Simulation summary

Crystal; Space group; System; Theory; Remark; E_f [eV atom⁻¹]; experiment
AuSr; Cmcm; -; r2SCAN+rVV10; -; -0.78; -
Ti2ScN3; Immm; -; r²SCAN; -; -2.04; -
PuMnCd2O6; R-3; -; r2SCAN+U; -; -2.10; -
Cd2HgTl3F9; P-3m1; -; r²SCAN; -; -2.07; -
Y2CTe; P6_3/mmc; -; r²SCAN; -; -1.09; -
Cs3CaIn2Br9; P-3m1; -; r2SCAN+rVV10; -; -1.66; -
Sr3Ag2Al9; Immm; -; r²SCAN; -; -0.24; -
W2CuYO8; P2/c; -; HSEsol; -; -2.35; -
BiY2La2Sb; Imma; -; r²SCAN; -; -0.95; -
SnAgSc; P6_3mc; -; r2SCAN+SOC; -; -0.52; -
CsBeBr2Cl; Cmc21; -; r²SCAN; -; -1.78; -
Zn3PdZr12; P4/mmm; -; r²SCAN; -; -0.13; -
Fe6Ni5SiO16; P2/m; -; r²SCAN; -; -1.66; -
HfZrI3BrCl2; P1; -; MACE-MPA-0 (machine-learned potential); doubtful: it includes the strain energy of another functional's geometry; -1.42; -
Zr3Zn2O8; C2/m; -; r²SCAN; -; -2.94; -
TlNa3O2; Pnma; -; r²SCAN; -; -1.25; -
Cd3SnS4; Pm; -; LDA; -; -0.63; -
Sn3CoCa; I4mm; -; r²SCAN; -; -0.23; -
TbPS4; I4_1/acd; -; r²SCAN; -; -1.23; -
Al2GaIn2Sb5; I-4m2; -; PBEsol+D3; doubtful: it includes the strain energy of another functional's geometry; -0.09; -
Mo4WTa5; P4/mmm; -; r2SCAN+rVV10; -; -0.17; -
SnGa10Ag2; Fmmm; -; r²SCAN; -; 0.17; -
Cs3LiPd2H4; Amm2; -; PET-MAD-S 1.6+D3(BJ) (machine-learned potential); -; -0.19; -
Ba3P; R-3m; -; r2SCAN+rVV10; -; -0.75; -
Cr4Al3ScMg4S16; P2/m; -; HSE06; -; -1.36; -
Al3InN3As; Cm; -; r²SCAN; -; -0.73; -
Pt7Si; Fm-3m; -; RPA@r2SCAN; -; -0.17; -
Ag2AcBS4; I222; -; AM05; doubtful: it includes the strain energy of another functional's geometry; -0.83; -
WCl4; C2/m; geometry from r2SCAN plus rVV10 nonlocal correlation; RPA; -; -0.93; formation enthalpy -443.08 kJ/mol, or -0.91845 eV/atom (298 K)
NaKN; C2/m; -; r2SCAN+rVV10; -; -0.10; -
RuCu2Zn5; I4/mmm; -; r²SCAN; -; -0.14; -
MnCu2Se4; Imma; -; r²SCAN; -; -0.36; -